## monoclinic RbNaThSe3 (#11)
r²SCAN+rVV10 results
distance to the convex hull: 53 meV/atom
E_coh: 4.48 eV/atom
crystallographic density Dx: 5.23 g cm⁻³
formation energy with SOC: -1.741 eV/atom

## orthorhombic BaMnO4 (#19)
r²SCAN+U results
distance to the convex hull: 69 meV/atom
crystallographic density Dx: 4.65 g cm⁻³
experiment: BaMnO4 (Pnma): density = 4.85 g/cm³ (298 K)

## triclinic Sr2Ru7O18 (#2)
r2SCAN results
distance to the convex hull: 15 meV/atom
E_coh: 5.15 eV/atom
crystallographic density Dx: 6.16 g cm⁻³

## KSb2F7 (P21/c)
r²SCAN+rVV10 results
distance to the convex hull: 0.0 meV/atom
E_coh: 3.96 eV/atom
crystallographic density Dx: 4.34 g cm⁻³
formation energy with SOC: -2.675 eV/atom